Simulation summary

Pt<sub>2</sub>NiIn (I4/mmm) was studied in DFT (r2SCAN), where its N(E<sub>F</sub>) with SOC equals 0.57 per eV per atom.
Ba<sub>2</sub>RhCu (P6<sub>3</sub>/mmc) was studied in rev-vdW-DF2, where its cell volume per atom equals 34.1 Å^3/atom.
Within DFT (r2SCAN), Ti3PdPt2ZnIn2 (Amm2) is found to have a maximum local spin magnetic moment μ<sub>spin</sub> within a sphere of 0.53 μB.
Rb<sub>3</sub>NaTh<sub>2</sub>S<sub>6</sub> (C2/m) was studied in r2SCAN+rVV10, where its phonon cut-off frequency ν<sub>max</sub> equals 308 cm⁻¹, its highest LO phonon frequency at Γ equals 307 cm⁻¹, its phonon band center equals 150 cm⁻¹, its T<sub>D</sub> derived from the average phonon frequency equals 288 K, its largest frequency gap in the phonon band structure equals 19 cm⁻¹ and its zero-point energy (ZPE) equals 28.0 meV atom⁻¹.
The Sc<sub>Sb</sub> defect in ScSb<sub>3</sub>Te<sub>6</sub> (R-3m) (at the defect's most favorable μ limit) was studied in r2SCAN+rVV10 with HSE06 band edges, where its defect formation enthalpy with the Fermi energy at midgap equals 0.08 eV.
aluminium tribromide (P2<sub>1</sub>/c) was studied in DFT-PBE (remark: it relaxed far from the starting structure), where its calculated E<sub>g</sub>^dir equals 4.27 eV.
Y3IrPd2 (Cmmm) was studied in DFT (r2SCAN), where its stiffness coefficient c<sub>44</sub> equals 37.2 GPa, its stiffness coefficient c<sub>55</sub> equals 37.1 GPa and its stiffness coefficient c<sub>66</sub> equals 36.8 GPa.
Within r2SCAN+rVV10, Sr3Bi2O (Cmcm) is found to have a formation energy per atom of -1.66 eV atom⁻¹.
Zr5Co2Cu (I4/mcm) was studied in DFT (r2SCAN), where its net magnetic moment μ equals 0.00 Bohr magnetons per atom.
Ni<sub>3</sub>Pd<sub>6</sub>B (P-3) was studied in a learned potential, on a structure that the potential relaxed and DFT didn't, where its MLIP-relaxed volume (no DFT relaxation) equals 12.85 Å^3/atom, its energy of formation ΔE<sub>f</sub> from a machine-learned interatomic potential at the geometry optimized with that potential rather than DFT equals -0.099 eV atom⁻¹ and its ΔE<sub>MLIP</sub> vs. competing phases (MLIP-relaxed, not DFT-relaxed) equals 44 meV atom⁻¹.
a film of face-centered cubic Au(111) on orthorhombic AlGaN<sub>2</sub>(010) [wurtzite (10-10)] was studied in r2SCAN+rVV10, where its closest atomic contact across the interface equals 2.18 Å and its interface dipole equals 0.540 eV.
ZrVSn (P4/nmm) was studied in DFT (r2SCAN), where its average Bader volume of Zr equals 17.2 Å³, its average Bader volume of V equals 14.5 Å³ and its average Bader volume of Sn equals 28.2 Å³.